Simulation summary

## LiAgF4 (Ibam)
r²SCAN results
net moment m per formula unit: 0.00 μ_B

## Hf2Fe6B (Fm-3m, no. 225)
PBEsol results
remark: another spin order may be lower
magnetic moment per formula unit: 4.88 μB

## HgMo2F6 (Fm-3m, no. 225)
r²SCAN results
total spin moment per formula unit: 0.00 μB

## HfTi3N4 (Cmmm)
PBEsol results
net magnetic moment: 0.00 μB/formula unit

## CaCdO2 (P4/mmm)
r²SCAN+rVV10 results
total magnetic moment: 0.00 μB/formula unit

## CdIn2SnAs4 (I-42m, no. 121)
HSE06+D3 results
net magnetic moment: 0.00 μB per formula unit

## Cu2SiO4 (I-42d, no. 122)
PBEsol+SOC results
remark: other calculations of this phase find no net moment
total magnetic moment: 1.23 μB per formula unit

## RbNaCdTe2 (I-4m2)
HSEsol results
net moment m per formula unit: 0.00 μ_B

## VTe2 (vanadium ditelluride) (P-6m2, no. 187)
r²SCAN+rVV10 results
remark: the magnetic order is undecided
magnetic moment: 0.00 μB/formula unit

## Ti2ReB6 (P-6m2, no. 187)
PBE results
magnetic moment: 0.00 μB per formula unit

## CdZnSi2As4 (I-4, no. 82)
HSE06 results
net magnetic moment: 0.00 μB/formula unit

## NaCaVF5 (C2/m, no. 12)
r²SCAN results
magnetic moment per formula unit: 0.00 μB